Simulation summary

We ran hybrid DFT (HSE06) on LiSr8Cu15O16 (C2/m, monoclinic) and found that its conventional cell volume is 1179 Å³ and its number of atoms in the cell is 80.
We ran EAM (force field) on Pd2Au3Ag (C2/m, monoclinic) and found that its conventional cell volume is 193.5 Å³ and its number of formula units Z is 2.
When Ge2Ga2S5 (P-3m1, trigonal) is calculated with rev-vdW-DF2, the conventional cell volume (9 atoms) is 174.0 Å³ and the volume per atom is 19.33 Å³.
We ran DFT (PBEsol) on Sr2Al3 (Fdd2) and found that its conventional cell volume is 1082 Å³ and its number of formula units Z is 8.
We ran hybrid DFT (HSE06) on Zr4Nb3 (I4/mmm) and found that its conventional cell volume is 289.0 Å³, its number of formula units Z is 2 and its volume per atom is 20.64 Å³.
We ran DFT (PBEsol) on FePO4 (iron phosphate) (Cmcm, orthorhombic) and found that its conventional cell volume (24 atoms) is 258.5 Å³.
When Pr3Fe3Zn8Ga (Pm-3m, cubic) is calculated with DFT (PBE), the conventional cell volume (15 atoms) is 281.6 Å³.
When SnPb3SSe2Te (Pmmm, orthorhombic) is calculated with PET-OMat-S (machine-learned potential), the conventional cell volume is 240.2 Å³ and the number of atoms in the cell is 8.
When TiTa2Nb3 (P4/mmm, tetragonal) is calculated with hybrid DFT (HSE06), the conventional cell volume is 106.7 Å³ and the number of atoms in the cell is 6.
When Ba2MnSe3 (Pnma, orthorhombic) is calculated with r2SCAN+rVV10, the conventional cell volume (24 atoms) is 720.5 Å³ and the volume per atom is 30.02 Å³.
We ran r2SCAN+D3(BJ) on BiSeI (Pnma) and found that its conventional cell volume is 398.2 Å³ and its number of atoms in the cell is 12.
When galena (lead sulfide) is calculated with DFT (r2SCAN), the conventional cell volume (Z = 4) is 213.3 Å³.